Computed values

Q: What does DFT (r2SCAN) give for AlP3O9 (R32)?
A: The ε_∞ (r2SCAN) is 2.08.

Q: What does DFT (r2SCAN) give for Li2Si2O5 (Ccc2)?
A: The ε_∞ (r2SCAN) is 2.41.